LAK predicts that monoclinic Ba2N6BrCl (Pm, No. 6) has a threshold energy for strong absorption (10 per micrometer) of 5.035 eV, a reflectance R at λ = 589 nm of 10.46 %, a n(589 nm) of 1.956, an imaginary refractive index (589 nm) of 0.000, a n(193 nm) of 1.452 and an imaginary refractive index (193 nm) of 1.330.